AMSET without the carriers' screening of phonons (r2SCAN's bands fitted to HSE06's, with spin-orbit coupling) gives orthorhombic Ag2 Ge1 S3 (Cmc2_1) a mobility of holes at 600 K by AMSET of 7 cm²/(V s), a peak power factor with holes at 600 K by AMSET of 5.9 μW/(cm K²), a Seebeck coefficient with 10¹⁹ holes per cm³ at 600 K by AMSET of 438 μV/K, a peak figure of merit with holes at 600 K for an assumed lattice of 0.29, a mobility of holes at 600 K by AMSET along the second-best axis of 6 cm²/(V s) and a rate at which polar phonons scatter holes in the pure crystal at 600 K of 185.6 per ps.
AMSET without the carriers' screening of phonons (r2SCAN's bands fitted to HSE06's, with spin-orbit coupling) gives wurtzite-derived Mg2PN3 a mobility of holes at 600 K by AMSET of 6 cm²/(V s), a peak power factor with holes at 600 K by AMSET of 5.4 μW/(cm K²), a Seebeck coefficient with 10¹⁹ holes per cm³ at 600 K by AMSET of 446 μV/K, a peak figure of merit with holes at 600 K for an assumed lattice of 0.27, a mobility of holes at 600 K by AMSET along the second-best axis of 4 cm²/(V s) and a rate at which polar phonons scatter holes in the pure crystal at 600 K of 185.5 per ps.
AMSET without the carriers' screening of phonons (r2SCAN's bands fitted to HSE06's, with spin-orbit coupling) gives tetragonal Cd1 Ge1 In2 N4 (I-42m) a mobility of holes at 600 K by AMSET of 10 cm²/(V s), a peak power factor with holes at 600 K by AMSET of 20.3 μW/(cm K²), a Seebeck coefficient with 10¹⁹ holes per cm³ at 600 K by AMSET of 506 μV/K, a peak figure of merit with holes at 600 K for an assumed lattice of 0.75, a mobility of holes at 600 K by AMSET along the second-best axis of 10 cm²/(V s) and a rate at which polar phonons scatter holes in the pure crystal at 600 K of 127.8 per ps.